Computed values

With r²SCAN+rVV10, we obtain for Cs2(OH)I (P21/m) an energy above the convex hull of 22 meV/atom, a cohesive energy (E_coh) of 3.22 eV atom⁻¹, a ρ of 4.08 g/cm^3 and an E_form (SOC) of -1.574 eV atom⁻¹.
Calculations on SrAs2O4 (C2) with r²SCAN+rVV10 yield an energy above the convex hull of 13 meV/atom, a cohesive energy (E_coh) of 4.78 eV atom⁻¹ and a ρ of 4.08 g/cm^3.
Calculations on Cs2CuH4F10 (P21/c) with r²SCAN yield an energy above the convex hull of 0.0 meV/atom, a cohesive energy (E_coh) of 3.35 eV atom⁻¹ and a ρ of 3.53 g/cm^3.
With r²SCAN, we obtain for Li2AlCO7P (P2_1/m) an energy above the convex hull of 24 meV/atom, a cohesive energy (E_coh) of 5.56 eV atom⁻¹ and a ρ of 2.59 g/cm^3.
With r²SCAN+rVV10, we obtain for HfHCl3 (Ima2) an energy above the convex hull of 130 meV/atom, a cohesive energy (E_coh) of 4.17 eV atom⁻¹, a ρ of 2.96 g/cm^3 and an E_form (SOC) of -1.579 eV atom⁻¹.
Calculations on VSn2CsF8 (P-1) with r²SCAN+U yield an energy above the convex hull of 55 meV/atom, a ρ of 4.40 g/cm^3 and an E_form (SOC) of -2.763 eV atom⁻¹.
With r²SCAN+U, we obtain for Ba2NiO6H6 (P2_1/c) an energy above the convex hull of 0.0 meV/atom and a ρ of 4.57 g/cm^3.
With r²SCAN+rVV10, we obtain for Al2BaBr8 (P2/c) an energy above the convex hull of 0.0 meV/atom, a cohesive energy (E_coh) of 3.59 eV atom⁻¹ and a ρ of 3.60 g/cm^3.
Calculations on La4GeSi3 (Cm) with r²SCAN yield an energy above the convex hull of 10 meV/atom, a cohesive energy (E_coh) of 5.04 eV atom⁻¹ and a ρ of 5.67 g/cm^3.
Calculations on MgGeF6·6H2O (P21/c) with r²SCAN+rVV10 yield an energy above the convex hull of 6 meV/atom, a cohesive energy (E_coh) of 3.89 eV atom⁻¹ and a ρ of 2.11 g/cm^3.
Calculations on BrF10As (P-1) with r²SCAN+rVV10 yield an energy above the convex hull of 2 meV/atom, a cohesive energy (E_coh) of 2.77 eV atom⁻¹ and a ρ of 3.24 g/cm^3.
In experiments on YMnO3 (P63cm), the density is 5.14 g/cm³ (hexagonal, single crystal). With r²SCAN+U, we obtain for YMnO3 (YMO) (P6_3cm) an energy above the convex hull of 0.0 meV/atom and a ρ of 5.12 g/cm^3.
Calculations on In2SnTe4 (I-4) with r²SCAN+rVV10 yield an energy above the convex hull of 94 meV/atom, a cohesive energy (E_coh) of 2.97 eV atom⁻¹, a ρ of 5.77 g/cm^3 and an E_form (SOC) of -0.281 eV atom⁻¹.
Calculations on LuK3As2 (Ibam) with r²SCAN+rVV10 yield an energy above the convex hull of 13 meV/atom, a cohesive energy (E_coh) of 3.12 eV atom⁻¹ and a ρ of 3.52 g/cm^3.
Calculations on Sr2BaH6 (Immm) with r²SCAN yield an energy above the convex hull of 43 meV/atom, a cohesive energy (E_coh) of 2.79 eV atom⁻¹ and a ρ of 3.24 g/cm^3.
With r²SCAN+U, we obtain for TiLiSi2O6 clinopyroxene (C2/c) an energy above the convex hull of 0.0 meV/atom and a ρ of 3.21 g/cm^3.
With r²SCAN, we obtain for Ti2Ba3O7 (I4/mmm) an energy above the convex hull of 7 meV/atom, a cohesive energy (E_coh) of 6.28 eV atom⁻¹ and a ρ of 6.01 g/cm^3.
With r²SCAN+rVV10, we obtain for ThPoS (Pnma) an energy above the convex hull of 0.0 meV/atom, a cohesive energy (E_coh) of 5.73 eV atom⁻¹, a ρ of 9.54 g/cm^3 and an E_form (SOC) of -1.709 eV atom⁻¹.
With r²SCAN+rVV10, we obtain for ScZnRbCl6 (P-31c) an energy above the convex hull of 32 meV/atom, a cohesive energy (E_coh) of 3.73 eV atom⁻¹ and a ρ of 2.64 g/cm^3.
With r²SCAN+rVV10, we obtain for PbAg2F6 (P-1) an energy above the convex hull of 62 meV/atom, a cohesive energy (E_coh) of 3.34 eV atom⁻¹, a ρ of 6.50 g/cm^3 and an E_form (SOC) of -1.664 eV atom⁻¹.
In the lab, NaFe3Al6Si6O30B3F (R3m) shows a density of 3.31 g/cm³ (buergerite). Calculations on fluor-buergerite (NaFe3Al6Si6O30B3F) with r²SCAN+U yield an energy above the convex hull of 14 meV/atom and a ρ of 3.34 g/cm^3.
Calculations on Rb2CuVSe4 (Fddd) with r²SCAN+rVV10 yield an energy above the convex hull of 0.0 meV/atom, a cohesive energy (E_coh) of 3.76 eV atom⁻¹ and a ρ of 4.35 g/cm^3.
Calculations on NpRbO3 (Pm-3m) with r²SCAN+U yield an energy above the convex hull of 59 meV/atom and a ρ of 7.67 g/cm^3.
In the lab, KH3Se2O6 (I, Pbcn) shows a density of 3.01 g/cm³ (298 K). Calculations on KH3Se2O6 (P2_1/c) with r²SCAN+rVV10 yield an energy above the convex hull of 0.0 meV/atom, a cohesive energy (E_coh) of 3.67 eV atom⁻¹ and a ρ of 3.25 g/cm^3.